r²SCAN+rVV10 run on Cs2Te2 (Pbam, No. 55), (100)-oriented surface, Cs-terminated, with Te beneath finished: surface energy = 0.32 J/m²
r²SCAN+U+rVV10 run on Ba4CaCu2O6(CO3) (Amm2, No. 38), (102)-oriented surface (remark: may be polar) finished: surface energy = 0.97 J/m²
r²SCAN run on La2BiO2 (Ibam, No. 72), (112)-oriented surface finished: surface energy = 0.76 J/m²
HSE06 run on NaGaO2 (Pna21, No. 33), (010)-oriented surface, 3.6-Å-thick slab finished: surface energy = 1.13 J/m²
r²SCAN run on Ge (P21), (001) surface finished: surface energy = 0.84 J/m² [experiment: Ge (Fd-3m): surface energy 1.06 J/m² ({111} implied)]
r²SCAN run on PtSe (P42/mmc, No. 131), (102)-oriented surface, terminated by half a layer of Pt, with PtSe2 beneath finished: surface energy = 0.85 J/m²
r²SCAN run on HfW2O8 (P2, No. 3), (101)-oriented surface finished: surface energy = 1.10 J/m²
r²SCAN run on rosiaite-type CaSb2O6, (0001)-oriented surface finished: surface energy = 0.92 J/m²
r²SCAN+rVV10 run on Ba3SiI2 (Fddd), (001) surface, ending in half a plane of Ba over I finished: surface energy = 0.56 J/m²
r²SCAN run on Sc5N7 (P4/mmm, No. 123), (001)-oriented surface finished: surface energy = 0.17 J/m²
r²SCAN run on HfMn2 (P63/mmc), (0001) surface, ending in half a plane of Mn over Hf finished: surface energy = 2.66 J/m²
r²SCAN run on ZrWTc2 (Fm-3m, No. 225), (100)-oriented surface finished: surface energy = 2.97 J/m²
r²SCAN run on Pd4Si (Cmmm, No. 65), (010)-oriented surface, terminated by 2 Pd, with Si beneath finished: surface energy = 1.37 J/m²
HSE06 run on NiAu4Cu5 (P4/mmm, No. 123), (110)-oriented surface, 6.2-Å-thick slab (remark: doubtful: it includes the strain energy of another functional's geometry) finished: surface energy = 1.27 J/m²
r²SCAN run on Sc6IrAs2 (P-62m), (10-10) surface, 6.3 Å film finished: surface energy = 0.98 J/m²
r²SCAN run on Ca3ZnO (I4/mcm), (112) surface finished: surface energy = 0.75 J/m²
r²SCAN run on hexagonal WC (P-6m2), (20-21) surface finished: surface energy = 3.92 J/m² [experiment: WC (P-6m2): mean surface energy 2.8 J/m²]
r²SCAN run on Ruddlesden-Popper Sr3Fe2O6 (I4/mmm), (100) surface finished: surface energy = 0.96 J/m²
r²SCAN run on monoclinic SrCrO4, (011)-oriented surface, spin polarization neglected finished: surface energy = 0.36 J/m²
r²SCAN run on La2Si3O9 (P63/m), (10-11) surface, ending in SiO over O finished: surface energy = 1.12 J/m²
r²SCAN run on AgCu3F6 (C2/m, No. 12), (20-1)-oriented surface, terminated by 2 F, with F, pattern: 2 of 2 that end so beneath finished: surface energy = 0.32 J/m²
r²SCAN run on Ba3O2(O2) (I4/mmm, No. 139), (110)-oriented surface finished: surface energy = 0.45 J/m²
r²SCAN+rVV10 run on ScZr2NbFe8 (R3m, No. 160), (02-21)-oriented surface finished: surface energy = 2.74 J/m²
BLYP run on SrPbSe2 (P4/mmm, No. 123), (110)-oriented surface, 9.2-Å-thick slab (remark: doubtful: it includes the strain energy of another functional's geometry) finished: surface energy = 0.16 J/m²